Within r2SCAN+rVV10, CuNaK4O2Se (#123) is found to have a mean electron mass of 0.63 electron masses.

XeF2 (xenon difluoride) (#139) (+1.5% [001] uniaxial strain, lateral dimensions fixed) was studied in r2SCAN+D3(BJ), where its mean electron mass equals 1.63 electron masses.

Ba2SrMgS4 (barium strontium magnesium sulfide) (#10) was studied in r2SCAN+SOC, where its mean electron mass equals 0.46 electron masses.

Within r2SCAN+U+rVV10, AgMnCl5 (silver manganese chloride) (#9) is found to have a mean electron mass of 5.50 electron masses.